Calculated properties

crystal  symmetry  measured  functional  result
dicalcium aluminate  #69  Ca2Al2O5 (phase not stated): formation enthalpy = -704 kcal/mol (298 K)  DFT (r2SCAN)  formation enthalpy -3.28 eV/atom
CoO8S2  #1  -  r²SCAN+U  conduction-band effective mass 25.00 mₑ